Simulation summary

[DFT (r2SCAN)] AlMn3C2 (space group P6_3/mmc, No. 194): volume of the conventional unit cell (12 atoms) = 126.0 Å³, volume per atom = 10.50 Å³
[PET-OMat-S (machine-learned potential)] AlGa2ScN4 (space group P-42m, No. 111): volume of the conventional unit cell = 97.62 Å³, number of formula units Z = 1, volume per atom = 12.20 Å³
[r²SCAN+rVV10] LiGe3Te4 (space group Cmmm, No. 65): unit cell volume = 403.2 Å³, number of atoms in the cell = 16
[WC] In2ZnMgSr (space group I-4m2, No. 119): unit-cell volume (10 atoms) = 251.6 Å³
[DFT (r2SCAN)] MgPdZn2 (space group I4/mmm): conventional cell volume (Z = 2) = 118.1 Å³, volume per atom = 14.76 Å³
[rVV10] Nb4Ti4SeS3 (space group I4mm, No. 107): volume of the unit cell (24 atoms) = 430.4 Å³
[r²SCAN+rVV10] TeSe2 (space group C2, No. 5): unit cell volume = 173.0 Å³, number of formula units Z = 2
[DFT (PBEsol)] AlCu7 (space group I4/mmm, No. 139): volume of the unit cell (Z = 2) = 186.2 Å³